DFT results

When STe2Y (No. 63) is calculated with r2SCAN+rVV10, the unit cell volume is 427.8 Å³ and the number of formula units Z is 4.

When In2O6W (No. 136) is calculated with DFT-LDA, the conventional cell volume (18 atoms) is 216.0 Å³.

When La3O6Ti (No. 189) is calculated with r2SCAN meta-GGA, the unit cell volume is 202.3 Å³ and the number of atoms in the cell is 10.

We ran SevenNet-0 (machine-learned potential) on Ca4O5Pb (No. 79) and found that its conventional cell volume is 301.5 Å³ and its number of atoms in the cell is 20.

When B-type O3Y2 is calculated with r2SCAN meta-GGA, the cell volume V (Z = 6) is 412.5 Å³ and the volume per atom is 13.75 Å³.

When I4Si (No. 205) is calculated with optB88-vdW, the volume of the unit cell (Z = 8) is 1670 Å³.

When Cu2KSe2 (No. 139) is calculated with r2SCAN+rVV10, the unit cell volume (10 atoms) is 208.9 Å³.

We ran r2SCAN meta-GGA on Ir2NTi4 (No. 227) and found that its unit cell volume (112 atoms) is 1561 Å³ and its volume per atom is 13.94 Å³.

We ran MACE-MPA-0 (machine-learned potential) on ordered NbAs0.5P0.5 (No. 44) and found that its cell volume (8 atoms) is 132.0 Å³.

When At5GaMg (No. 2) is calculated with r2SCAN+rVV10, the cell volume (14 atoms) is 603.5 Å³.

When B2Ga2Mo (No. 44) is calculated with DFT (PBE), the cell volume is 127.7 Å³ and the number of atoms in the cell is 10.

When Ca8Fe3Rh2 (Pm-3m) is calculated with DFT (PBE), the unit cell volume is 351.8 Å³ and the number of atoms in the cell is 13.

When Cs2H6KRb3 (No. 12) is calculated with r2SCAN+rVV10, the cell volume V (24 atoms) is 654.2 Å³.

We ran r2SCAN meta-GGA on CaEuTi2N4 (Pmm2) and found that its unit cell volume is 108.9 Å³ and its number of formula units Z is 1.

When CdO (No. 136) is calculated with DFT (PBE), the cell volume V is 140.8 Å³, the number of atoms in the cell is 8 and the volume per atom is 17.60 Å³.

When Al2LiSc3 (No. 123) is calculated with r2SCAN+rVV10, the unit cell volume is 118.7 Å³ and the number of formula units Z is 1.